First-principles data

Calculations on double perovskite strontium magnesium tungstate (I4/m) with r²SCAN yield a mean static permittivity of 19.7, a mean polar phonon of 68 meV and a mean phonon of 42 meV.